Calculated properties

Crystal, Space group, Method, Result
NiTaZr₂, #123, r2SCAN meta-GGA, product of resistivity and electron mean free path along the least favourable axis 16.8 ×10⁻¹⁶ Ω m²
V2Zn, Fmmm, r2SCAN meta-GGA, product of resistivity and electron mean free path along the least favourable axis 18.5 ×10⁻¹⁶ Ω m²
MnNi₉Zr₂, #123, r2SCAN meta-GGA, product of resistivity and electron mean free path along the least favourable axis 35.8 ×10⁻¹⁶ Ω m²; degree of spin polarization of the current 19 %
MnTe₆Ti₂, #12, r2SCAN+rVV10, product of resistivity and electron mean free path along the least favourable axis 50.6 ×10⁻¹⁶ Ω m²; degree of spin polarization of the current 3 %
Mg₂Pd₃, #123, r2SCAN meta-GGA, product of resistivity and electron mean free path along the least favourable axis 19.0 ×10⁻¹⁶ Ω m²
Pt₄TiZn₃, #51, r2SCAN meta-GGA, product of resistivity and electron mean free path along the least favourable axis 25.7 ×10⁻¹⁶ Ω m²
In₅TiZr₄, #123, r2SCAN meta-GGA, product of resistivity and electron mean free path along the least favourable axis 82.0 ×10⁻¹⁶ Ω m²
RuZn₅, #71, r2SCAN meta-GGA, product of resistivity and electron mean free path along the least favourable axis 36.2 ×10⁻¹⁶ Ω m²
P₅Ta₂, #62, r2SCAN meta-GGA, product of resistivity and electron mean free path along the least favourable axis 30.0 ×10⁻¹⁶ Ω m²
Sr4Ag2Au5, P2/m, r2SCAN meta-GGA, product of resistivity and electron mean free path along the least favourable axis 27.4 ×10⁻¹⁶ Ω m²
YZr3Al8, R3m, r2SCAN meta-GGA, product of resistivity and electron mean free path along the least favourable axis 34.4 ×10⁻¹⁶ Ω m²; degree of spin polarization of the current -24 %
Au₃YZn₃, #148, r2SCAN meta-GGA, product of resistivity and electron mean free path along the least favourable axis 26.1 ×10⁻¹⁶ Ω m²
Cu₄GaScTiZn, #123, r2SCAN meta-GGA, product of resistivity and electron mean free path along the least favourable axis 15.8 ×10⁻¹⁶ Ω m²
As₂Pd₃Sr, #12, r2SCAN meta-GGA, product of resistivity and electron mean free path along the least favourable axis 29.2 ×10⁻¹⁶ Ω m²
Co₅IrNi₆, #71, r2SCAN meta-GGA, product of resistivity and electron mean free path along the least favourable axis 9.27 ×10⁻¹⁶ Ω m²; degree of spin polarization of the current 37 %
Y2Mn4Ga3C3, C2, r2SCAN meta-GGA, product of resistivity and electron mean free path along the least favourable axis 80.3 ×10⁻¹⁶ Ω m²; degree of spin polarization of the current 11 %